DFT results

Formula  Symmetry  Method  Height of the lowest empty d state above the conduction band bottom from one-shot GW on top of HSE06 [eV]
nickel thiocyanate  No. 12  spin-polarised G₀W₀@HSE06  0.00